[DFT-r2SCAN] ZnW2N4 (No. 31): total magnetic moment per atom = 0.00 μB per atom
[DFT-r2SCAN] TiFe6Ga6 (No. 71): total magnetic moment per atom = 1.06 μB per atom
[DFT-r2SCAN] Zr3Ti2Si3 (P63/mcm): site magnetic moment (max.) = 0.27 μ_B, net magnetization = 0.00 T, magnitude of the spin polarization at the Fermi level = 0.00 %, lowest energy among non-FM spin configurations, referenced to FM = -5 meV per magnetic atom
[DD-RSH-CAM] xenotime YPO4 (No. 141), S incorporated on the O sublattice (S_O) (remark: further charges may be stable): transition level (+4/+2) above Ev = 1.32 eV, transition level (+4/+2) below Ec = 8.72 eV, transition level (+2/0) above Ev = 2.92 eV, transition level (+2/0) below Ec = 7.12 eV, transition level (0/−2) above Ev = 7.83 eV, transition level (0/−2) below Ec = 2.21 eV